DFT results

## Cr₅TaN₆ (#8)
PET-OMat-S (machine-learned potential) results
unit cell volume (24 atoms): 207.2 Å³
volume per atom: 8.632 Å³

## MnMgBi₂O₆ (#14)
r²SCAN+U results
unit cell volume: 233.4 Å³
number of formula units Z: 2